| Formula | Space group | Method | Remark | Result |
|---|---|---|---|---|
| As1 Be1 | I-4m2 | r2SCAN | - | total spin moment 0.00 μB/formula unit |
| Ca1 Cd1 Sb2 | P2_1/m | r2SCAN+rVV10 | - | total magnetic moment per formula unit 0.00 μB |
| Hg4 Se6 Si1 | Cc | r2SCAN+rVV10 | - | magnetic moment 0.00 μB/formula unit |
| As1 Hf2 P1 V2 | Cmmm | r2SCAN | - | net magnetic moment 0.00 μB/formula unit |
| Au2 Ge2 Li1 Na1 | Imm2 | r2SCAN | - | total spin moment 0.00 μB/formula unit |
| Cr1 Cu1 Mg1 Sn1 V1 Zn1 | C2/m | r2SCAN | - | total magnetic moment per formula unit 0.00 μB |
| YMgCo3Si | R3 | r2SCAN | - | total spin moment per formula unit 3.85 μB |
| Mo1 Ni1 Pt2 | P4/mmm | BLYP | another spin order may be lower | magnetic moment 0.92 μB/formula unit |
| Ac1 Ag1 Mg1 P2 | P3m1 | r2SCAN | - | net magnetisation 0.00 μB per formula unit |
| Be2 Cd1 Se5 Si1 | P1 | r2SCAN | - | total magnetic moment 0.00 μB per formula unit |
| As1 Mn3 | Cmcm | r2SCAN+rVV10 | - | magnetic moment 0.00 μB/formula unit |
| ScH2(BH4) | Pban | PBE | - | magnetic moment 0.00 μB/formula unit |
| Ni1 O5 Ti2 | C2/c | r2SCAN+U | - | magnetic moment per formula unit 0.00 μB |
| Cd1 Ga16 Mg7 Se16 Te16 | C2 | HSEsol | - | total magnetic moment 0.00 μB per formula unit |
| Ga1 Ta1 Zn1 | P4_122 | r2SCAN | - | net magnetic moment 0.00 μB per formula unit |
| Cr1 Cs1 O2 | Pna2_1 | r2SCAN+U+rVV10 | - | total spin moment per formula unit 3.0 μB |